Within r2SCAN+rVV10, CsP5 (space group Pmc2_1) is found to have a compression modulus of 25 GPa. In5AuSc6 (space group Cmmm) was studied in r²SCAN, where its occupation n_5p per In atom equals 2.5 and its barycentre of the filled part of the In 5p band referenced to the Fermi energy equals -2.51 eV. zinc aluminum tungsten magnesium oxide glass (Zn0.63Al0.22W0.1Mg0.05O1.31) was studied in r2SCAN+rVV10 (remark: a learned potential made the glass), where its mass density equals 5.24 g/cc. Within r2SCAN+rVV10 with HSE06 band edges, the Er_Mo defect in molybdenite (MoS2) (space group P6_3/mmc) (remark: further charges may be stable) is found to have a zero-phonon transition energy for electron capture by the q = 0 defect of 1.32 eV, a d_FC (electron capture, initial charge state 0) of 0.01 eV, a luminescence band maximum for radiative capture of an electron by the defect with charge 0 of 1.31 eV and a free-to-bound emission linewidth at 300 K (electron capture in charge state 0) of 0.06 eV. TaLiRb2Se4 (space group Fddd) was studied in r2SCAN+rVV10, where its occupation n_4p per Rb atom equals 6.0, its occupied Rb 4p band center relative to the valence band maximum equals -10.37 eV, its occupation n_5d per Ta atom equals 3.8, its occupation n_4p per Se atom equals 4.8 and its occupied Se 4p band center relative to the valence band maximum equals -1.58 eV. Within r2SCAN with HSE06's shift, Al-Si-Sr-O glass (cation ratio Al:Si:Sr = 78:17:5) (remark: a learned potential made the glass) is found to have a calculated Tauc band gap of 5.892 eV and a refractive index (633 nm) of 1.636. Within r2SCAN+rVV10, Bi2Sr2Te5 (space group P-3m1) is found to have a m_h (∥ ab) of 0.51 m₀ and a m_h* along c of 21 m₀. Within BEEF-vdW, Al2In2SbAs3 (space group P-4m2) is found to have a Hill shear modulus of 26.67 GPa, an E_VRH of 67.97 GPa, a C11 of 90.85 GPa, a C12 of 24.64 GPa, a C13 of 37.19 GPa and a C33 of 72.53 GPa. YbAuCd (space group Pnma) was studied in r²SCAN, where its distance between the nearest gold and cadmium atoms equals 2.83 Å and its distance between the nearest ytterbium and gold atoms equals 3.04 Å. rhombohedral ZnSnO3(11-20) on top of cubic AlP(110) was studied in r2SCAN+rVV10, where its ideal work of separation (W_sep) equals 2.19 J/m2, its shortest nearest-neighbor distance across the interface equals 1.67 Å and its interface dipole potential step ΔV equals 0.46 eV. HfRb2Cl4Br2 (space group I4/m) was studied in LDA, where its lowest ω_opt(Γ) (< 0 if imaginary) equals 33.73 1/cm. CdCN3H6I3 (space group Cc) was studied in r2SCAN+rVV10, where its C46 equals -2.1 GPa. AlScBa2S5 (space group Cmc2_1) (at 300 K) was studied in r2SCAN+rVV10, where its phononic part of the thermal conductivity equals 2.7 W/m-K, its lattice thermal conductivity κ_l in the absence of isotopic disorder equals 2.7 W/m-K, its phonon thermal conductivity for a grain size of 100 nm equals 1.9 W/m-K, its thermal diffusivity α (lattice only) equals 1.8 mm²/s, its constant-volume heat capacity equals 1.52 MJ/(m³ K) and its heat-capacity-weighted anharmonic phonon linewidth as a percentage of frequency equals 1.6. Zr2Se2S (space group Immm) was studied in r²SCAN, where its intraband plasma frequency equals 4.52 eV, its v_F,rms equals 6.39 ×10⁵ m/s, its resistivity–mean free path product (ρλ) equals 15.9 ×10⁻¹⁶ Ω m², its lowest free-carrier plasma energy equals 3.42 eV, its largest principal plasma frequency equals 4.98 eV and its product of bulk resistivity and mean free path (ρ_0λ) along the optimal axis equals 13.0 ×10⁻¹⁶ Ω m². K3AgMn2Cl9 (space group P-3m1) was studied in r2SCAN+U+rVV10, where its mean atomic volume equals 25.0 Å3/atom. Within r²SCAN, Sn3In2Sr3 (space group Cmcm) is found to have a C44 of 22.4 GPa, a C55 of 16.1 GPa and a C66 of 8.8 GPa. Within r²SCAN, Sn4Ni15Ti (space group P4/mmm) is found to have a CIELAB lightness L* of 83, a CIELAB red-green coordinate a* of 1, a b* of 9 and a CIELAB chroma C* of 9. Sc on Al's site next to interstitial N in wurtzite AlN (space group P63mc) was studied in HSE, where its total magnetic moment in charge state +2 equals 1 μB, its total magnetic moment in charge state +1 equals 2 μB, its total magnetic moment in charge state 0 equals 1 μB, its total magnetic moment in charge state -1 equals 0 μB and its total magnetic moment in charge state -3 equals 0 μB. Within r²SCAN, the 121Sb nuclear gamma resonance (NGR) spectrum of Pd4Sb (space group I4/m) is found to have an antimony isomer shift referenced to InSb of 1.79 mm/s, an eQV_zz(Sb) of -2.74 mm/s, an electric field gradient V_zz at Sb of 6.25 ×10²¹ V/m² and an EFG asymmetry (Sb) of 0.00. Co3ScC (space group Pm-3m) (on the lattice of ScRh3C) was studied in GGA-PBEsol, where its near-Fermi-level density of states (DOS, window half-width ≈ 0.2 eV) equals 0.825 states/eV per atom, its electron spin polarization in an energy window around E_F equals 3.56 % and its largest atomic spin magnetic moment equals 0.982 μB. Within r²SCAN, Zn3Au2Ca (space group C2/m) is found to have a calculated energy gap of 0.00 eV. PrRbSe2 (space group R-3m) was studied in r2SCAN+rVV10, where its occupation n_4p per Rb atom equals 6.0, its occupied Rb 4p band center relative to the valence band maximum equals -10.25 eV, its occupation n_5d per Pr atom equals 1.8, its occupation n_4p per Se atom equals 4.9 and its occupied Se 4p band center relative to the valence band maximum equals -1.28 eV. Ga3Zn7 (space group P-1) was studied in r²SCAN, where its width of the photon-energy range with hyperbolic dispersion equals 0.00 eV and its avg. Im ε_inter for λ from 800 to 2500 nm equals 60. MoZrN2 (space group P312) was studied in optB88-vdW, where its mean atomic volume equals 11.2 Å3/atom. Ga2InAg (space group P2_1/m) was studied in r²SCAN, where its E_form equals 0.08 eV/atom. Within r²SCAN, AsP2O7 (space group P1) is found to have a calculated energy gap of 3.17 eV. ZrCu2Se3 (space group C2/m) (temperature: 600, carriers: electrons, doping: 19) was studied in strained cells' stresses (r2SCAN+rVV10), where its P-wave modulus M as provided to AMSET equals 91 GPa. Sc6NS5 (space group C2/m) was studied in r²SCAN, where its occupation n_3d per Sc atom equals 1.8, its barycentre of the filled part of the Sc 3d band referenced to the Fermi energy equals -3.28 eV, its occupation n_2p per N atom equals 4.2, its barycentre of the filled part of the N 2p band referenced to the Fermi energy equals -4.54 eV, its occupation n_3p per S atom equals 4.8 and its barycentre of the filled part of the S 3p band referenced to the Fermi energy equals -5.42 eV. C28F14O6 (space group P2_1/c) was studied in LDA (remark: doubtful: it includes the strain energy of another functional's geometry), where its E_form equals -0.74 eV/atom. Within HSE, p-type carriers in rhombohedral NdOF is found to have a Seebeck coefficient α for a doping density of 1e+18/cm³ at 900 K of 798 μV/K, a Seebeck coefficient α for a doping density of 1e+19/cm³ at 900 K of 600 μV/K, a Seebeck coefficient α for a doping density of 1e+20/cm³ at 900 K of 402 μV/K and a Seebeck coefficient α for a doping density of 1e+21/cm³ at 900 K of 203 μV/K. The (111) surface of NdPt2 (space group Fd-3m) (ending in half a plane of Nd over Pt and, on the other side, ending in half a plane of Nd over 3 Pt) was studied in r²SCAN, where its average surface formation energy equals 1.53 J/m2 and its average isotropic surface stress (positive = tensile) equals 1.5 N/m. Within r2SCAN+rVV10, Fe2NiTe2 (space group Ibam) is found to have an E_form of -0.09 eV/atom.